DFT results

Task: estimate the r2SCAN+D3(BJ) result for barium zirconium sulfide in Cmmm.
Answer: cell volume 502.6 Å³ and number of formula units Z 4